| compound | space group | method | E_inv (r2SCAN, negative for inverted bands) [eV] |
|---|---|---|---|
| scandium sesquitelluride (Sc2Te3) | #12 | r²SCAN with spin-orbit coupling | 0.04 |
| Ag3TeS | P-1 | r²SCAN with spin-orbit coupling | -0.19 |
| Ag1 Bi1 Ca1 | #62 | r²SCAN with spin-orbit coupling | -0.38 |